Calculated properties

* Lu2 O4 (C2/m, No. 12): DFT (r2SCAN) bulk elastic modulus 174 GPa
* Al1 K1 Te2 (Cccm, No. 66): SevenNet-l3i5+D3(BJ) (machine-learned potential) bulk elastic modulus 14 GPa
* C₄H₈N₁₀O₄ (P2₁/c, No. 14): r²SCAN+rVV10 bulk elastic modulus 24 GPa
* Ag1 K7 O12 Si4 (Pm, No. 6): DFT (r2SCAN) bulk elastic modulus 56 GPa